Simulation summary

compound & symmetry & theory & remark & SHG tensor component d$_{23}$ [pm/V] & SHG tensor component d$_{32}$ [pm/V] & SHG tensor component d$_{11}$ [pm/V] & SHG tensor component d$_{13}$ [pm/V] \\
\hline
In4Sn3O12 & P1 & r2SCAN & signs depend on the cell's orientation & -0.14 & -0.13 & -0.08 & -0.06 \\